formula	symmetry	system	method	remark	result	measured
FePd8Zn2	Immm	-	r2SCAN+SOC	-	magnetic anisotropy constant 0.53 MJ/m³; magnetic anisotropy energy 0.54 meV per magnetic atom; magnetic anisotropy field 4.1 T; magnetic hardness parameter 2.49; bound on the energy product 22 kJ/m³; spin magnetisation 0.33 T	-
Zr<sub>3</sub>Ti<sub>2</sub>Ir<sub>3</sub>	P6<sub>3</sub>/mcm, #193	-	r2SCAN meta-GGA	-	plasma frequency 2.43 eV; rms Fermi velocity 2.18 ×10⁵ m/s; resistivity times mean free path 20.3 ×10⁻¹⁶ Ω m²; lowest plasma frequency 1.91 eV; highest plasma frequency 3.22 eV; resistivity times mean free path along best axis 13.0 ×10⁻¹⁶ Ω m²	-
IrPTe	Pbca, #61	Ge<sub>P</sub>	r2SCAN with HSE06 band edges	-	transition level above valence band (0/-1) 0.02 eV; transition level below conduction band (0/-1) 1.51 eV	-
CdZn<sub>3</sub>Te<sub>4</sub>	P-4m2, #115	+0.8% biaxial strain in the (001) plane	Stillinger-Weber (force field)	-	energy relative to the unstrained cell 0.886 meV/atom; mean in-plane stress, positive in tension 0.593 GPa	-
HgBeTe2	I-42d, tetragonal	temperature: 600, carriers: electrons, doping: 19	r2SCAN meta-GGA	-	polar phonon's effective energy 13 meV; longitudinal modulus, as AMSET was given it 82 GPa	-
Nb<sub>2</sub>GaSb<sub>3</sub>	P-4m2, #115	-	r2SCAN meta-GGA	-	elastic constant (C11) 214 GPa; elastic constant (C12) 77.9 GPa; elastic constant (C13) 60.5 GPa; elastic constant (C33) 276 GPa; elastic constant (C44) 75.9 GPa; elastic constant (C66) 106 GPa	-
seifertite (SiO<sub>2</sub>)	Pbcn, #60	-	r2SCAN meta-GGA	-	binding energy of a hydrogen-like donor 63.65 meV; orbital radius of a hydrogen-like donor 10.4 Å; static permittivity that screens a point charge 10.7	-
AgMg2InTe4	I-42m	Te vacancy, in the growth that favours it most	r2SCAN+rVV10 with HSE06 band edges	-	formation energy with Fermi level at valence band top (charge +2) 1.03 eV; formation energy with Fermi level at valence band top (charge +1) 2.15 eV; formation energy with Fermi level at valence band top (charge 0) 2.35 eV; formation energy with Fermi level at valence band top (charge -1) 4.11 eV; formation energy with Fermi level at valence band top (charge -2) 6.18 eV	-
In<sub>2</sub>GaF<sub>5</sub>	C2/c, #15	Sn<sub>In</sub>	r2SCAN+rVV10 with HSE06 band edges	further charges may be stable	transition level above valence band (+1/0) 2.01 eV; transition level below conduction band (+1/0) 0.90 eV	-
Zr<sub>2</sub>AlB<sub>2</sub>	Cmmm, #65	-	r2SCAN meta-GGA	-	states at the Fermi level per eV per atom of its element (Zr 4d) 0.47; states at the Fermi level per eV per atom of its element (Al 3p) 0.14; states at the Fermi level per eV per atom of its element (B 2p) 0.056	-
AgBiS2	R-3m	-	r2SCAN meta-GGA	-	energy of formation -0.3 eV per atom	AgBiS2 (phase not stated): formation enthalpy -118.6 kJ/mol, or -0.3073 eV/atom (298 K, EMF)
Cu<sub>10</sub>MgO<sub>2</sub>(PO<sub>4</sub>)<sub>6</sub>	P-1, #2	-	HSE06 hybrid DFT	-	calculated least direct gap 3.70 eV	-